Calculated properties

rhombohedral Gd1 Rb1 S2 (space group R3̄m, No. 166) by DFT (PBEsol) (remark: other calculations of this phase find no net moment) → net moment per formula unit 7.0 μB
trigonal Mn2 Sb2 Sr1 (space group P3̄m1, No. 164) by AM05 (remark: not the ground state) → magnetic moment per formula unit 6.78 μB
monoclinic Li2 Mn1 O10 V3 (space group Pm, No. 6) by PBE+U (remark: another spin order may be lower) → net magnetic moment 4.0 μB/formula unit
WSi2 (space group C222) by r2SCAN meta-GGA → total moment μ_tot 0.00 μB per formula unit
hexagonal As1 Au1 Sr1 (space group P6₃/mmc, No. 194) by r2SCAN meta-GGA → magnetic moment per formula unit 0.00 μB
orthorhombic Fe4 Ge1 Si1 Zr1 (space group Cmmm, No. 65) by PBEsol+SOC (remark: another spin order may be lower) → total magnetic moment 3.37 μB/formula unit
monoclinic As3 O1 P1 S5 (space group Cm, No. 8) by r2SCAN meta-GGA → total spin moment per formula unit 0.00 μB
tetragonal Li1 O2 V1 (space group P4/mmm, No. 123) by DFT (PBEsol) (remark: not the ground state) → magnetic moment 1.18 μB per formula unit
Sc2OSe2 (space group Pnma) by HSE06 hybrid DFT → total magnetic moment 0.00 μB per formula unit
rhombohedral K1 O8 S2 Y1 (space group R3̄, No. 148) by HSE06 hybrid DFT → magnetic moment 0.00 μB/formula unit
tetragonal Ni5 Sb1 Zn2 (space group I4/mmm, No. 139) by r2SCAN meta-GGA → total spin moment per formula unit 0.00 μB
tetragonal In2 Se6 Si1 Tl2 (space group I4/mcm, No. 140) by r²SCAN+rVV10 → net magnetic moment 0.00 μB per formula unit
orthorhombic Fe1 Sb1 (space group Cmcm, No. 63) by PW91 → total magnetic moment 0.00 μB per formula unit
orthorhombic F1 O2 Sr1 Ti1 (space group Pnma, No. 62) by r2SCAN meta-GGA → net moment per formula unit 0.00 μB
Mo3B (space group P2/m) by r2SCAN meta-GGA → magnetic moment 0.00 μB per formula unit
hexagonal Nb1 S2 Tl1 (space group P6̄m2, No. 187) by r2SCAN meta-GGA → magnetic moment 0.00 μB per formula unit
cubic In1 Li2 Sc1 (space group Fm3̄m, No. 225) by DFT (PBEsol) → total magnetic moment 0.00 μB/formula unit
triclinic Mg6 O78 Os1 Te35 (space group P1, No. 1) by r2SCAN meta-GGA (remark: the magnetic order is undecided) → total spin moment 2.00 μB/formula unit
monoclinic O9 V3 Zr1 (space group Cc, No. 9) by r²SCAN+U (remark: the magnetic order is undecided) → total magnetic moment per formula unit 1.00 μB
monoclinic C2 Ni1 Tc4 (space group C2/m, No. 12) by r2SCAN meta-GGA (remark: the magnetic order is undecided) → magnetic moment 0.00 μB per formula unit
V7Ga (space group I4/mmm) by DFT (PBEsol) → total spin moment 0.00 μB per formula unit
tetragonal Cu2 In1 La2 (space group P4/mbm, No. 127) by r2SCAN meta-GGA → total spin moment per formula unit 0.00 μB
CoPdGe (space group P4/nmm) by LAK (remark: other calculations of this phase find no net moment) → total magnetic moment 0.93 μB per formula unit
trigonal Cd1 Ga1 Ge1 Y1 (space group P3̄m1, No. 164) by r2SCAN meta-GGA → total magnetic moment per formula unit 0.00 μB